DFT results

According to r2SCAN+rVV10, sodium strontium aluminum arsenide (NaSr2AlAs3) [C2/m] has a calculated minimum direct band gap of 0.25 eV.